First-principles data

crystal, system, functional, "E_ZPL (electron capture, initial charge +4) [eV]", E_rel (e⁻ capture at q = +4) [eV], average phonon energy for electron capture in charge state +4 [meV], lower-bound estimate of the Huang–Rhys parameter S for electron trapping in charge state +4, classical ΔEb for nonradiative electron capture at charge +4 [eV]
stibnite-type bismuth sulfide, point defect S_i, r²SCAN+rVV10 with HSE06 band edges, 1.00, 0.92, 16, 57.4, 0.00